Simulation summary

Br1 Ca1 H1 S1 [P6_3mc, No. 186] was studied in DFT-HSE06, where its calculated electronic band gap equals 5.33 eV. Sr2BiTe [Cmcm] was studied in r2SCAN+rVV10, where its ρλ product along the least favorable axis equals 197 ×10⁻¹⁶ Ω m². Within DFT-r2SCAN, As1 Pt4 Sb3 Sr2 [P-4m2, No. 115] is found to have a Sr-site V_zz of -0.26 ×10²¹ V/m², a Sr quadrupolar asymmetry parameter η_Q of 0.16, an absolute value of the nuclear quadrupole coupling constant of strontium of 1.91 MHz, a max. NQR freq. (Sr) of 0.317 MHz, an As-site V_zz of -9.13 ×10²¹ V/m² and an As quadrupolar asymmetry parameter η_Q of 0.00. the Y-Sc-Ru compound YSc2Ru3 [P4/mmm, No. 123] was studied in DFT-r2SCAN, where its optical absorption per unit volume of a small spherical particle in water between 400 and 700 nm equals 17 μm²/μm³ and its optical absorption per unit volume of a small spherical particle in water between 700 and 1350 nm equals 9.1 μm²/μm³. the Ti-Mn-Rh compound Ti6MnRh5 [Cmmm, No. 65] was studied in DFT-r2SCAN, where its mean net atomic charge of Ti from Bader analysis equals 1.40 e, its mean net atomic charge of Mn from Bader analysis equals -0.84 e and its mean net atomic charge of Rh from Bader analysis equals -1.51 e. Within DFT-r2SCAN, Zr4AgAu3 [P4mm] is found to have a real dielectric function ε_1(633 nm) of 11 and an ε″(633 nm) of 23. Within DFT-HSE06, Ta2TiSi3C6 [P3m1] (+1% biaxial strain in the (11-20) plane) is found to have a volume per atom of 12.2 Å³ per atom. Within r2SCAN+rVV10, the (10-110) surface of TlTbS2 [R-3m] (ending in S over TlTb) is found to have a surface energy of 0.54 J/m^2. hafnium zirconium molybdenum silicide (HfZr3Mo4Si4) [Pm, No. 6] was studied in DFT-r2SCAN, where its volume per atom equals 16.8 Å³ per atom. indium tin oxide (In2SnO5) [Pnma, No. 62] was studied in DFT-r2SCAN, where its energy above the convex hull equals 77 meV atom⁻¹, its E_coh equals 4.56 eV/atom, its density equals 7.07 g/cc and its spin-orbit-corrected formation energy per atom equals -1.776 eV/atom. Within revTPSS, Cd4 S1 Se3 [Pm, No. 6] (+1.6% biaxial strain parallel to (001), zero out-of-plane strain) is found to have an E(ε) − E(0) of 4.185 meV atom⁻¹ and a mean in-plane stress σ_∥ (positive = tensile) of 1.633 GPa. Within DFT-HSE06, Ca4Mn3O3(BO3)3(CO3) [P63] is found to have a high-frequency dielectric constant of 3.40, an optical index n of 1.84, a Δn of 0.091, a below-gap reflectance of 0.088 and a clamped-ion polarisability of 30.5 Å³ per formula unit. Experiment gives it a refractive index of 1.81 (gaudefroyite, at 589 nm, in the basal plane). Within DFT-r2SCAN, the Sc-Hf compound ScHf3 [Imm2, No. 44] is found to have an intensity reflection coefficient at 450 nm of 53 %, an intensity reflection coefficient at 550 nm of 57 %, an intensity reflection coefficient at 633 nm of 49 % and an intensity reflection coefficient at 650 nm of 49 %. Within DFT-HSE06, CsRb3I4 [Cmmm] is found to have a calculated electronic band gap of 4.91 eV. Within r2SCAN+rVV10, amorphous 60Al2O3·40TeO2 (remark: a learned potential made the glass) is found to have a density of 4.01 g/cc. alpha'-Sr2SiO4 [Pnma] was studied in r2SCAN shifted to the HSE06 gap, where its direct optical absorption onset E_onset at 1 μm⁻¹ equals 6.74 eV, its calculated absorption onset relative to the band gap equals 0.50 eV, its direct optical absorption onset E_onset at 10 μm⁻¹ equals 7.47 eV, its α_direct at λ = 589 nm equals 0.00 per μm and its photovoltaic efficiency limit of a 0.5 μm film from direct optical transitions equals 0.0 %.